Simulation summary

According to r2SCAN, TiIrAuZn (P4mm) (remark: metallic, and in good metals electrons carry most of the heat) has a ratio of bulk to shear moduli (K/G) of 2.54, a longitudinal speed of sound of 4.38 km/s, a shear sound velocity of 2.22 km/s, a mean sound velocity vm of 2.49 km/s, a TD of 299 K and a κ_min of 0.80 W/(m K). According to HSE06, TaIr (Pnma) has a near-Fermi-level density of states (DOS, window half-width ≈ 0.2 eV) of 0.288 states/eV per atom.